Computed values

Calculations on Ru2TiV (P4/mmm) with r2SCAN yield an interband ε2 (0.5 eV) of 40, an interband ε2 (0.75 eV) of 34, an interband ε2 (1 eV) of 28, an interband ε2 (1.25 eV) of 23, an interband ε2 (1.5 eV) of 28 and an interband ε2 (2 eV) of 40.
With r2SCAN, we obtain for Al8Ca3Y (R3m) an interband ε2 (0.5 eV) of 92, an interband ε2 (0.75 eV) of 47, an interband ε2 (1 eV) of 29, an interband ε2 (1.25 eV) of 19, an interband ε2 (1.5 eV) of 20 and an interband ε2 (2 eV) of 19.
Calculations on Bi2In3La (C2/c) with r²SCAN+rVV10 yield an interband ε2 (3 eV) of 14 and an interband ε2 (5 eV) of 5.1.
Calculations on La2Pd6Si (P-3m1) with r2SCAN yield an interband ε2 (0.5 eV) of 44, an interband ε2 (0.75 eV) of 30, an interband ε2 (1 eV) of 18, an interband ε2 (1.25 eV) of 18, an interband ε2 (1.5 eV) of 18 and an interband ε2 (2 eV) of 20.
With r2SCAN, we obtain for HoSiTi (P4/nmm) an interband ε2 (0.5 eV) of 19, an interband ε2 (0.75 eV) of 19, an interband ε2 (1 eV) of 19, an interband ε2 (1.25 eV) of 24, an interband ε2 (1.5 eV) of 17 and an interband ε2 (2 eV) of 20.
Calculations on YGeSe (P4/nmm) with r2SCAN yield an interband ε2 (3 eV) of 5.3 and an interband ε2 (5 eV) of 6.9.
Calculations on Pd6Si4Sr (P-6m2) with r2SCAN yield an interband ε2 (3 eV) of 12 and an interband ε2 (5 eV) of 6.7.
Calculations on Al6HfTa (P4/mmm) with r2SCAN yield an interband ε2 (0.5 eV) of 37, an interband ε2 (0.75 eV) of 24, an interband ε2 (1 eV) of 19, an interband ε2 (1.25 eV) of 17, an interband ε2 (1.5 eV) of 21 and an interband ε2 (2 eV) of 25.
Calculations on NbVGaC (P63mc) with r2SCAN yield an interband ε2 (0.5 eV) of 30, an interband ε2 (0.75 eV) of 29, an interband ε2 (1 eV) of 35, an interband ε2 (1.25 eV) of 20, an interband ε2 (1.5 eV) of 17 and an interband ε2 (2 eV) of 18.
With r2SCAN, we obtain for Ga2SrZn3 (C2/m) an interband ε2 (0.5 eV) of 64, an interband ε2 (0.75 eV) of 33, an interband ε2 (1 eV) of 38, an interband ε2 (1.25 eV) of 31, an interband ε2 (1.5 eV) of 28 and an interband ε2 (2 eV) of 24.
With r2SCAN, we obtain for AlCr6Ge (Pm-3) an interband ε2 (0.5 eV) of 73, an interband ε2 (0.75 eV) of 36, an interband ε2 (1 eV) of 22, an interband ε2 (1.25 eV) of 27, an interband ε2 (1.5 eV) of 28 and an interband ε2 (2 eV) of 25.
With r2SCAN, we obtain for AuMg8Pt2 (C2/m) an interband ε2 (3 eV) of 5.4 and an interband ε2 (5 eV) of 2.9.
Calculations on LaRh6Ge3Sb (P-6m2) with r2SCAN yield an interband ε2 (3 eV) of 14 and an interband ε2 (5 eV) of 9.5.
Calculations on C15 LaMg2 with r2SCAN yield an interband ε2 (3 eV) of 8.0 and an interband ε2 (5 eV) of 9.3.
Calculations on Ge6NiY2 (Amm2) with r2SCAN yield an interband ε2 (0.5 eV) of 52, an interband ε2 (0.75 eV) of 45, an interband ε2 (1 eV) of 44, an interband ε2 (1.25 eV) of 30, an interband ε2 (1.5 eV) of 28 and an interband ε2 (2 eV) of 22.
Calculations on AlNiSn (F-43m) with r2SCAN yield an interband ε2 (0.5 eV) of 24, an interband ε2 (0.75 eV) of 5.2, an interband ε2 (1 eV) of 2.3, an interband ε2 (1.25 eV) of 1.8, an interband ε2 (1.5 eV) of 3.2 and an interband ε2 (2 eV) of 6.6.
With r2SCAN, we obtain for Al3Au3Ca (P21/m) an interband ε2 (0.5 eV) of 110, an interband ε2 (0.75 eV) of 78, an interband ε2 (1 eV) of 51, an interband ε2 (1.25 eV) of 37, an interband ε2 (1.5 eV) of 24 and an interband ε2 (2 eV) of 14.
With r2SCAN, we obtain for Y4IrGa3 (Pmm2) an interband ε2 (0.5 eV) of 69, an interband ε2 (0.75 eV) of 45, an interband ε2 (1 eV) of 27, an interband ε2 (1.25 eV) of 25, an interband ε2 (1.5 eV) of 20 and an interband ε2 (2 eV) of 18.
Calculations on Ti2NiGa3 (Pmm2) with r2SCAN yield an interband ε2 (0.5 eV) of 48, an interband ε2 (0.75 eV) of 51, an interband ε2 (1 eV) of 41, an interband ε2 (1.25 eV) of 33, an interband ε2 (1.5 eV) of 28 and an interband ε2 (2 eV) of 17.
Calculations on CNbSe2V (P3m1) with r²SCAN+rVV10 yield an interband ε2 (0.5 eV) of 42, an interband ε2 (0.75 eV) of 27, an interband ε2 (1 eV) of 25, an interband ε2 (1.25 eV) of 16, an interband ε2 (1.5 eV) of 9.7 and an interband ε2 (2 eV) of 16.
With r²SCAN+rVV10, we obtain for Ca2AcSnN (P4/mmm) an interband ε2 (3 eV) of 13 and an interband ε2 (5 eV) of 5.5.
Calculations on AgIn2GaSn (P4/nmm) with r2SCAN yield an interband ε2 (0.5 eV) of 179, an interband ε2 (0.75 eV) of 99, an interband ε2 (1 eV) of 63, an interband ε2 (1.25 eV) of 64, an interband ε2 (1.5 eV) of 47 and an interband ε2 (2 eV) of 19.
With r2SCAN, we obtain for Nb2W5 (R-3m) an interband ε2 (3 eV) of 20 and an interband ε2 (5 eV) of 24.
With r2SCAN, we obtain for Ca3Rh2Sb3 (Cmcm) an interband ε2 (0.5 eV) of 31, an interband ε2 (0.75 eV) of 21, an interband ε2 (1 eV) of 16, an interband ε2 (1.25 eV) of 12, an interband ε2 (1.5 eV) of 12 and an interband ε2 (2 eV) of 14.
With r2SCAN, we obtain for BaGa4Pd6 (P-6m2) an interband ε2 (3 eV) of 12 and an interband ε2 (5 eV) of 5.7.
With r2SCAN, we obtain for V2Co9Al (P4/mmm) an interband ε2 (3 eV) of 25 and an interband ε2 (5 eV) of 6.1.
Calculations on Ga4Ir2MgRu (R-3m) with r2SCAN yield an interband ε2 (0.5 eV) of 12, an interband ε2 (0.75 eV) of 17, an interband ε2 (1 eV) of 24, an interband ε2 (1.25 eV) of 30, an interband ε2 (1.5 eV) of 24 and an interband ε2 (2 eV) of 22.
With r2SCAN, we obtain for HfPtZn (P-62m) an interband ε2 (3 eV) of 13 and an interband ε2 (5 eV) of 9.1.
Calculations on Au3Sr2 (Cmcm) with r2SCAN yield an interband ε2 (3 eV) of 8.1 and an interband ε2 (5 eV) of 4.4.
Calculations on RuV2 (Cmcm) with r2SCAN yield an interband ε2 (0.5 eV) of 74, an interband ε2 (0.75 eV) of 55, an interband ε2 (1 eV) of 42, an interband ε2 (1.25 eV) of 39, an interband ε2 (1.5 eV) of 36 and an interband ε2 (2 eV) of 37.
With r2SCAN, we obtain for ordered RhSb0.5As0.5 (Pmn21) an interband ε2 (3 eV) of 14 and an interband ε2 (5 eV) of 14.
Calculations on AuPt2Ti (P4/mmm) with r2SCAN yield an interband ε2 (3 eV) of 40 and an interband ε2 (5 eV) of 7.7.